CaInPt (Pnma); DFT (r2SCAN); bulk resistivity times mean free path along the axis where the product is largest: 24.5 ×10⁻¹⁶ Ω m²
LiSe₂TlZn (C2/m); DFT (r2SCAN); electric field gradient (EFG) Vzz at zinc nuclei: 1.87 ×10²¹ V/m²; EFG asymmetry parameter η at the Zn site: 0.65; size of the Zn NMR quadrupolar coupling CQ: 5.52 MHz; highest Zn NQR frequency: 1.55 MHz
Cl₆Cs₂Ge (Fm3̄m), p-type carriers; HSE06 + SOC; thermopower at 300 K for a doping level of 1e+18 cm⁻³: 737 uV/K; thermopower at 300 K for a doping level of 1e+19 cm⁻³: 539 uV/K; thermopower at 300 K for a doping level of 1e+20 cm⁻³: 342 uV/K; thermopower at 300 K for a doping level of 1e+21 cm⁻³: 154 uV/K
F₉Mn₂O₂ (C2/c); r2SCAN+U+rVV10; modulus of rigidity (G): 16.1 GPa; modulus of elasticity in tension: 41.4 GPa; lateral contraction ratio ν: 0.28; volumetric mass density: 3.31 g/cm³; bulk modulus: 30.4 GPa; universal elastic anisotropy index: 1.2
FO₂SbSr (P2₁/m); DFT (r2SCAN); phonon free energy at 50 K: 49 meV per atom; phonon free energy at 100 K: 46 meV per atom; phonon free energy at 200 K: 31 meV per atom; phonon free energy at 298 K: 8 meV per atom; phonon free energy at 600 K: -104 meV per atom; phonon free energy at 1000 K: -310 meV per atom
inverse perovskite AlNSc₃; DFT (r2SCAN); modulus of rigidity (G): 93.8 GPa; modulus of elasticity in tension: 222 GPa; lateral contraction ratio ν: 0.18; volumetric mass density: 3.42 g/cm³; bulk modulus: 116 GPa; universal elastic anisotropy index: 0.00; vs measured: Young's modulus 249 GPa (cubic)
AlTi (P3m1), Nb atom occupying a Ti lattice site (site 1 of 5), substituted fraction x = 1/20; r2SCAN+SOC (remark: doubtful: it includes the strain energy of another functional's geometry); energy of substitution: 0.25 eV
GeTe₄Y₅ (I4/m), (001)-oriented surface, 9.0 Å thick film; hybrid DFT (HSE06); N(E) within ~0.2 eV of EF: 0.384 states/eV per atom